Computed values

crystal; space group; theory; density of states effective mass for electrons [m_e]; conduction band effective density of states Nc at 300 K [per cm³]; energy offset of the second conduction band from the first [eV]; effective mass (holes) [m_e]; hole DOS effective mass [m_e]; effective density of states at the valence band edge at 300 K [per cm³]
Po3Ra2; No. 2; r²SCAN+rVV10; 0.57; 1.1e+19; 1.11; 0.60; 1.3; 3.8e+19